crystal	symmetry	method	result
Ga4AlBN6	P3m1	DFT (r2SCAN)	cell volume (Z = 1) 124.1 Å³; volume per atom 10.34 Å³
Y3Sc2AlN6	Cmmm	SG4	cell volume 301.1 Å³; number of formula units Z 2
FeCoSi4	R-3m	MACE-MPA-0 (machine-learned potential)	cell volume (hexagonal axes) 233.9 Å³; number of atoms in the cell 18
KNaLi2Se2	P4mm	SevenNet-l3i5 (machine-learned potential)	cell volume 137.0 Å³; number of atoms in the cell 6
Nb2VRh	P4/mmm	AM05	cell volume 61.45 Å³; number of formula units Z 1; volume per atom 15.36 Å³
Al4Te3SSe2	Cm	DFT (r2SCAN)	cell volume 637.0 Å³; number of formula units Z 2
L11 NiCu	R-3m	DFT-LDA	cell volume (hexagonal axes) 62.52 Å³; number of atoms in the cell 6
Cu2NbVO6	R3	DFT (PBEsol)	cell volume (hexagonal axes, 30 atoms) 311.7 Å³; volume per atom 10.39 Å³
W2NbS5Te	P3m1	GFN1-xTB (tight binding)	cell volume (9 atoms) 152.4 Å³; volume per atom 16.94 Å³
InScGaAl2N5	Cm	DFT (r2SCAN)	cell volume 245.9 Å³; number of atoms in the cell 20; volume per atom 12.29 Å³
HfC	P6_3/mmc	r2SCAN+rVV10	cell volume 297.8 Å³; number of formula units Z 12
LaSe2	P4/nmm	AM05	cell volume (Z = 2) 152.4 Å³
TiZnNi6	Cmmm	SevenNet-0 (machine-learned potential)	cell volume (16 atoms) 184.4 Å³; volume per atom 11.53 Å³
PdS	P6_3/mmc	MACE-MPA-0 (machine-learned potential)	cell volume 66.77 Å³; number of formula units Z 2; volume per atom 16.69 Å³
Ba2CoNaN	P4/mmm	hybrid DFT (HSE06)	cell volume (Z = 1) 124.9 Å³; volume per atom 24.97 Å³
rock-salt GeS	Fm-3m	DFT (PBE)	cell volume (8 atoms) 160.6 Å³; volume per atom 20.07 Å³